DFT results

compound & symmetry & system & method & atomic volume [Å³ per atom] \\
\hline
tetragonal Mg₅S₄Se & I4/mmm, tetragonal & - & PBEsol & 18 \\
monoclinic Na₂H₂ClF₃ & Pm, monoclinic & +4.5% equibiaxial strain in (001) & HSE06 & 16 \\
Ti3Pt4 & I4/mmm & -1.6% uniaxial strain along [100] & HSE06 & 16 \\
tetragonal Ti₅TaRh₂ & I4/mmm, tetragonal & - & r2SCAN & 16 \\
Ba2LaGaS5 & Cmc21 & - & r²SCAN+rVV10 & 27 \\
trigonal GeSb₄Te₆S & P3̄m1, trigonal & - & r²SCAN+rVV10 & 30 \\
RhAuZn & P63/mmc & - & r2SCAN & 15 \\
monoclinic Na₃LiCuTeO₆ & C2, monoclinic & - & r²SCAN+U & 11 \\
cubic Cs₃FeF₆ & Fm3̄m, cubic & - & r²SCAN+U & 21 \\
rhombohedral Hf₃Nb₃Sn₂ & R32, rhombohedral & superlattice with 1/1 periodicity & PET-OMat-S (machine-learned potential) & 20 \\
ZrTiGe2N5 & P21/m & - & r2SCAN & 12 \\
rhombohedral Li₄SmEr₃Se₈ & R3̄m, rhombohedral & - & r2SCAN & 23 \\
TlCuFeF6 & C2 & - & r²SCAN+U & 16 \\
In2(CN2)3 & R-3c & - & r2SCAN & 14 \\
tetragonal HfZrRh₄Zn₂ & P4/mmm, tetragonal & - & r2SCAN & 15 \\
monoclinic Nb₆C₅O & C2/m, monoclinic & - & r2SCAN & 11 \\